orthorhombic WOF3 (P212121, #19) by r²SCAN+U -> hull distance 0.0 meV per atom, D_calc 6.52 g/cm³
Tm2Cu(SO4)2(TeO3)2 (P-1) by r2SCAN (remark: 4f levels left out) -> hull distance 0.0 meV per atom, D_calc 5.75 g/cm³, total magnetic moment without the 4f contribution 0.00 μB per formula unit, formation energy per atom including spin-orbit coupling -1.993 eV per atom
monoclinic ZrCl4 (P2/c, #13) by r²SCAN+rVV10 -> hull distance 0.0 meV per atom, E_coh 4.41 eV per atom, D_calc 2.85 g/cm³; vs lab value: cohesive energy = 4.28 eV per atom (heats of formation), density = 2.8 g/cm³ (specific gravity)
orthorhombic CaB12C2 (Imma, #74) by r2SCAN -> hull distance 4 meV per atom, E_coh 6.39 eV per atom, D_calc 2.86 g/cm³
CuTaF6 (C2/m) by r²SCAN+rVV10 -> hull distance 91 meV per atom, E_coh 5.11 eV per atom, D_calc 5.54 g/cm³, formation energy per atom including spin-orbit coupling -2.887 eV per atom
orthorhombic NH4CdBr3 (Pnma, #62) by r²SCAN+rVV10 -> hull distance 0.0 meV per atom, E_coh 2.96 eV per atom, D_calc 4.05 g/cm³
tetragonal Bi2NdO4Cl (P4/mmm, #123) by r2SCAN (remark: 4f levels left out) -> hull distance 0.0 meV per atom, D_calc 7.85 g/cm³, formation energy per atom including spin-orbit coupling -2.076 eV per atom
orthorhombic SnBaS2 (Pnma, #62) by r²SCAN+rVV10 -> hull distance 59 meV per atom, E_coh 4.43 eV per atom, D_calc 4.46 g/cm³, formation energy per atom including spin-orbit coupling -1.467 eV per atom; vs lab value: SnBaS2 (monoclinic, P21/c): density = 4.6298 g/cm³ (X-ray density)
Y3Ag3TiS8 (R-3m) by r2SCAN -> hull distance 65 meV per atom, E_coh 4.77 eV per atom, D_calc 4.47 g/cm³
monoclinic Ag2PtY8 (C2/m, #12) by r2SCAN -> hull distance 55 meV per atom, E_coh 4.38 eV per atom, D_calc 6.16 g/cm³, formation energy per atom including spin-orbit coupling -0.344 eV per atom
triclinic Np2FrO6 (P-1, #2) by r2SCAN -> hull distance 0.0 meV per atom, D_calc 7.47 g/cm³, formation energy per atom including spin-orbit coupling -3.071 eV per atom
Li3GdAt6 (C2) by r²SCAN+rVV10 -> hull distance 2 meV per atom, D_calc 6.64 g/cm³, formation energy per atom including spin-orbit coupling -1.084 eV per atom
triclinic RhSi3P2 (P1, #1) by r2SCAN -> hull distance 75 meV per atom, E_coh 4.77 eV per atom, D_calc 4.15 g/cm³
Li3Ce2AgSe6 (C2/m) by r2SCAN -> hull distance 41 meV per atom, E_coh 4.03 eV per atom, D_calc 5.26 g/cm³
orthorhombic Ti4Lu3O12 (Pnma, #62) by r²SCAN+U -> hull distance 0.0 meV per atom, D_calc 7.11 g/cm³
monoclinic VSn2F6 (C2/m, #12) by r²SCAN+U+rVV10 -> hull distance 105 meV per atom, D_calc 5.08 g/cm³, formation energy per atom including spin-orbit coupling -2.518 eV per atom
triclinic C16H10N2O3 (P-1, #2) by r²SCAN+rVV10 -> hull distance 252 meV per atom, E_coh 5.45 eV per atom, D_calc 1.55 g/cm³
triclinic Cu10MgO26P6 (P-1, #2) by r2SCAN -> hull distance 38 meV per atom, E_coh 4.80 eV per atom, D_calc 4.25 g/cm³
monoclinic PuLi2K2O4 (C2/m, #12) by r²SCAN+U -> hull distance 18 meV per atom, D_calc 5.20 g/cm³
orthorhombic ZrHgTlF7 (Cmcm, #63) by r2SCAN -> hull distance 14 meV per atom, E_coh 4.36 eV per atom, D_calc 6.22 g/cm³, formation energy per atom including spin-orbit coupling -2.889 eV per atom
triclinic C13H18N2O6 (P-1, #2) by r²SCAN+rVV10 -> hull distance 129 meV per atom, E_coh 4.77 eV per atom, D_calc 1.51 g/cm³
orthorhombic AlNaF4 (Cmcm, #63) by r2SCAN -> hull distance 2 meV per atom, E_coh 4.98 eV per atom, D_calc 2.95 g/cm³
trigonal Pt2TlS3 (P-3m1, #164) by r2SCAN -> hull distance 0.0 meV per atom, E_coh 4.27 eV per atom, D_calc 8.56 g/cm³, formation energy per atom including spin-orbit coupling -0.518 eV per atom
monoclinic Pu2ScNa3Te6 (C2/m, #12) by r²SCAN+rVV10 -> hull distance 6 meV per atom, E_coh 3.88 eV per atom, D_calc 6.08 g/cm³, formation energy per atom including spin-orbit coupling -1.351 eV per atom